Calculated properties

Within r2SCAN, Mn₃Al (space group Fm3̄m, No. 225) is found to have a total spin moment of 3.75 μB/formula unit. Within r2SCAN, Pt₃B (space group Cm, No. 8) is found to have a total magnetic moment of 0.00 μB per formula unit. Within r2SCAN+U, MnRuOCl4 (space group C2/m) is found to have a total magnetic moment of 0.00 μB/formula unit. Ag₄₀PbSi₇O₃₂ (space group Cm, No. 8) was studied in r2SCANh, where its net moment equals 0.00 μB/formula unit. Within r2SCAN, Gd2MgPd2 (space group P4/mbm) (remark: the magnetic order is undecided) is found to have a magnetic moment of 14.87 μB per formula unit. CrTaO₄ (space group Cmmm, No. 65) was studied in PBE (remark: other calculations of this phase find no net moment), where its magnetic moment equals 3.00 μB per formula unit. Within HSEsol, In₂GeSe (space group I4̄2d, No. 122) is found to have a magnetic moment of 0.00 μB per formula unit. WOs₃ (space group P6₃/mmc, No. 194) was studied in r2SCAN, where its net moment equals 0.00 μB/formula unit.